Computed values

Li2MnSiO4 in Fmm2
functional: MACE-MPA-0 (machine-learned potential)
conventional cell volume (32 atoms): 347.5 Å³